SrIr2Si2 (P4/nmm) by DFT (r2SCAN) → mean Bader charge (Sr) 1.38 e, mean Bader charge (Ir) -1.67 e, mean Bader charge (Si) 0.98 e